Computed values

| compound | symmetry | case | method | remark | result |
|---|---|---|---|---|---|
| Y4MnSe7 | Cm | - | r²SCAN+rVV10 | - | K/G 2.13; longitudinal speed of sound 4.54 km/s; transverse sound velocity 2.44 km/s; mean acoustic wave velocity 2.72 km/s; TD 278 K; minimum lattice thermal conductivity κ_min 0.62 W m⁻¹ K⁻¹ |
| Mn7C3 | No. 62 | - | r2SCAN meta-GGA | - | plasma energy 1.48 eV; root-mean-square Fermi velocity 1.29 ×10⁵ m/s; ρλ 30.8 ×10⁻¹⁶ Ω m²; min. plasma freq. 1.13 eV; ħω_p (max) 1.85 eV; electrical resistivity times electron mean free path (ρ·λ) for transport along the best axis 21.8 ×10⁻¹⁶ Ω m² |
| Zn2Fe3VO8 | No. 12 | - | HSE06 hybrid DFT | - | magnitude of the largest Fe magnetic moment within atomic spheres 4.04 μB; magnitude of the largest V magnetic moment within atomic spheres 1.51 μB; magnitude of the largest O magnetic moment within atomic spheres 0.29 μB |
| Ba2Nd2Co4O11 | No. 47 | - | r2SCAN meta-GGA | 4f levels left out | calculated VBM–CBM gap 0.26 eV |
| Pd8In2Bi | No. 123 | - | r2SCAN meta-GGA | - | calculated Eg (with SOC) 0.00 eV |
| K2Pu3O6 | No. 12 | - | HSE06 hybrid DFT | - | calculated minimum vertical gap between the valence and conduction bands 0.20 eV |
| HfTiSbP | No. 186 | - | r2SCAN meta-GGA | - | average Bader volume of Hf 14.2 Å³; average Bader volume of Ti 10.6 Å³; average Bader volume of Sb 29.6 Å³; average Bader volume of P 22.7 Å³ |
| InTiSe2 | No. 187 | - | r2SCAN meta-GGA | - | 5s orbital population per In atom (occupied states) 1.4; normalized first moment of the occupied In 5s projected density of states about EF -4.51 eV; 5p orbital population per In atom (occupied states) 1.5; 3d orbital population per Ti atom (occupied states) 2.8; normalized first moment of the occupied Ti 3d projected density of states about EF -2.40 eV; 4p orbital population per Se atom (occupied states) 4.5 |
| TlSbP2Se6 | P21 | - | r²SCAN+rVV10 and r²SCAN | - | strongest IR peak position 506 cm⁻¹; IIR of the strongest band 354 km/mol; IR intensity summed over all modes 2356 km/mol; highest polar longitudinal optical phonon frequency 514 cm⁻¹ |
| TiAl3(101) [I4/mmm]/AcH2(111) [Fm-3m] | - | - | r²SCAN+rVV10 | - | ideal work of separation (W_sep) 1.95 J/m^2; shortest distance across the interface 1.88 Å; contact potential difference Φ(film) − Φ(substrate) 2.15 eV |
| trigonal Na4UO2(CO3)3 | - | - | r²SCAN shifted to the HSE06 gap | - | energy at which direct absorption first reaches 1 per micrometre 4.27 eV; calculated absorption onset relative to the band gap 0.00 eV; energy at which direct absorption first reaches 10 per micrometre 4.95 eV; absorption coefficient at 589 nm from direct transitions 0.00 per μm; maximum theoretical PV efficiency for a 0.5-micrometer-thick absorber (direct absorption only) 0.0 % |
| Ba2BiVO6 | No. 36 | electrons | HSE06 with spin–orbit coupling | - | S (600 K, doping 1e+18 cm⁻³) -651 μV/K; S (600 K, doping 1e+19 cm⁻³) -453 μV/K; S (600 K, doping 1e+20 cm⁻³) -254 μV/K; S (600 K, doping 1e+21 cm⁻³) -59 μV/K |